tetragonal TiNi<sub>4</sub>P<sub>2</sub> (No. 136) | r2SCAN, harmonic, at constant volume | r²SCAN-calculated harmonic lattice heat capacity C<sub>v</sub> at 298 K: 154.0 J/(mol K)
tetragonal Zn<sub>2</sub>SnSiP<sub>4</sub> (No. 82), element: Si | r2SCAN, harmonic, at constant volume | r²SCAN-calculated harmonic lattice heat capacity C<sub>v</sub> at 298 K: 172.8 J/(mol K)
Sc2RuSi2 (C2/m) | r2SCAN, harmonic, at constant volume | r²SCAN-calculated harmonic lattice heat capacity C<sub>v</sub> at 298 K: 110.5 J/(mol K)
orthorhombic Y<sub>4</sub>O<sub>4</sub>S<sub>3</sub> (No. 38) | r2SCAN, harmonic, at constant volume | r²SCAN-calculated harmonic lattice heat capacity C<sub>v</sub> at 298 K: 230 J/(mol K)
Sr2Ca2Sb2O (I4/mmm) | r2SCAN, harmonic, at constant volume | r²SCAN-calculated harmonic lattice heat capacity C<sub>v</sub> at 298 K: 165.2 J/(mol K)
ScAuSi (F-43m) | r2SCAN, harmonic, at constant volume | r²SCAN-calculated harmonic lattice heat capacity C<sub>v</sub> at 298 K: 68.4 J/(mol K)
Y3SiTe2 (Immm) | r2SCAN+rVV10, harmonic, at constant volume | r²SCAN-calculated harmonic lattice heat capacity C<sub>v</sub> at 298 K: 142.2 J/(mol K)
rhombohedral InSbTe<sub>3</sub> (No. 160) | r2SCAN+rVV10, harmonic, at constant volume | r²SCAN-calculated harmonic lattice heat capacity C<sub>v</sub> at 298 K: 122.5 J/(mol K)
GaGe2Sb (R3m) | r2SCAN, harmonic, at constant volume | r²SCAN-calculated harmonic lattice heat capacity C<sub>v</sub> at 298 K: 94.0 J/(mol K)
orthorhombic GaVO<sub>4</sub> (No. 63), element: Ga | r2SCAN, harmonic, at constant volume | r²SCAN-calculated harmonic lattice heat capacity C<sub>v</sub> at 298 K: 106.8 J/(mol K)
B1 PbSe, element: Pb | r2SCAN+rVV10, harmonic, at constant volume | r²SCAN-calculated harmonic lattice heat capacity C<sub>v</sub> at 298 K: 49.2 J/(mol K); vs measured: heat capacity = 50.2 J/(mol K) (cubic, 298 K)
zinc-blende MgO | r2SCAN, harmonic, at constant volume | r²SCAN-calculated harmonic lattice heat capacity C<sub>v</sub> at 298 K: 36.0 J/(mol K); vs measured: MgO (periclase, Fm-3m): heat capacity = 37.2 J/(mol K) (298 K)
monoclinic TlBaMg<sub>3</sub>V<sub>3</sub>O<sub>12</sub> (No. 15) | r2SCAN, harmonic, at constant volume | r²SCAN-calculated harmonic lattice heat capacity C<sub>v</sub> at 298 K: 376 J/(mol K)
cubic LiPtBi (No. 216) | r2SCAN, harmonic, at constant volume | r²SCAN-calculated harmonic lattice heat capacity C<sub>v</sub> at 298 K: 70.5 J/(mol K)
trigonal ScMo<sub>2</sub>S<sub>4</sub>Cl<sub>3</sub> (No. 149) | r2SCAN+rVV10, harmonic, at constant volume | r²SCAN-calculated harmonic lattice heat capacity C<sub>v</sub> at 298 K: 216 J/(mol K)
cassiterite (SnO<sub>2</sub>) | r2SCAN, harmonic, at constant volume | r²SCAN-calculated harmonic lattice heat capacity C<sub>v</sub> at 298 K: 55.2 J/(mol K); vs measured: heat capacity = 53.2 J/(mol K) (298.15 K)
monoclinic Tb<sub>3</sub>Dy<sub>2</sub>Te<sub>6</sub> (No. 12) | r2SCAN+rVV10, harmonic, at constant volume | r²SCAN-calculated harmonic lattice heat capacity C<sub>v</sub> at 298 K: 268 J/(mol K)
matlockite PbClF | r2SCAN, harmonic, at constant volume | r²SCAN-calculated harmonic lattice heat capacity C<sub>v</sub> at 298 K: 71.4 J/(mol K)
rhombohedral Tl<sub>2</sub>BaO<sub>2</sub> (No. 166) | r2SCAN+rVV10, harmonic, at constant volume | r²SCAN-calculated harmonic lattice heat capacity C<sub>v</sub> at 298 K: 118.0 J/(mol K)
Ga7AlBi8 (F-43m) | r2SCAN+rVV10, harmonic, at constant volume | r²SCAN-calculated harmonic lattice heat capacity C<sub>v</sub> at 298 K: 384 J/(mol K)
BaLaPd2 (Pmmn) | r2SCAN, harmonic, at constant volume | r²SCAN-calculated harmonic lattice heat capacity C<sub>v</sub> at 298 K: 98.4 J/(mol K)
Sc16PtCu32Ga15 (Im-3m) | r2SCAN, harmonic, at constant volume | r²SCAN-calculated harmonic lattice heat capacity C<sub>v</sub> at 298 K: 1510 J/(mol K)
orthorhombic ScTi<sub>4</sub>N<sub>5</sub> (No. 71) | r2SCAN, harmonic, at constant volume | r²SCAN-calculated harmonic lattice heat capacity C<sub>v</sub> at 298 K: 183 J/(mol K)
Ti2O3 (Immm) | r2SCAN, harmonic, at constant volume | r²SCAN-calculated harmonic lattice heat capacity C<sub>v</sub> at 298 K: 95.5 J/(mol K); vs measured: Ti2O3 (R-3c): heat capacity = 97.4 J/(mol K) (298 K)